Computed values

| crystal | space group | functional | result |
|---|---|---|---|
| monoclinic SrAu7In2Si2 | C2/m, monoclinic | r2SCAN | DOS(E_F) 0.36 per eV per atom |
| trigonal La2Pd3PtGa2 | P3m1, trigonal | r2SCAN | ρλ along the worst axis 25.0 ×10⁻¹⁶ Ω m² |